Calculated properties

| crystal | symmetry | theory | result |
|---|---|---|---|
| Ba2InPaO6 | Fm-3m | r2SCAN meta-GGA | mean atoms-in-molecules (AIM) basin volume for Ba 24.0 Å³; mean atoms-in-molecules (AIM) basin volume for In 11.2 Å³; mean atoms-in-molecules (AIM) basin volume for Pa 14.9 Å³; mean atoms-in-molecules (AIM) basin volume for O 14.5 Å³ |
| orthorhombic GdOsB4 | Pbam | r2SCAN meta-GGA | mean atoms-in-molecules (AIM) basin volume for Gd 14.0 Å³; mean atoms-in-molecules (AIM) basin volume for Os 15.3 Å³; mean atoms-in-molecules (AIM) basin volume for B 8.2 Å³ |
| monoclinic Mn3O4 | C2/m | r2SCAN+U | mean atoms-in-molecules (AIM) basin volume for Mn 9.3 Å³; mean atoms-in-molecules (AIM) basin volume for O 12.6 Å³ |
| rhombohedral LaCu2Ga | R-3m | r2SCAN meta-GGA | mean atoms-in-molecules (AIM) basin volume for La 24.3 Å³; mean atoms-in-molecules (AIM) basin volume for Cu 17.0 Å³; mean atoms-in-molecules (AIM) basin volume for Ga 19.6 Å³ |